{"compound": "Cu2InGaS4", "space_group": "I-4", "system": "interstitial H, in the growth that favours it most", "method": "r2SCAN with HSE06 band edges", "formation energy at the VBM for charge state +1 [eV]": 0.86, "formation energy at the VBM for charge state 0 [eV]": 2.30, "formation energy at the VBM for charge state -1 [eV]": 3.35}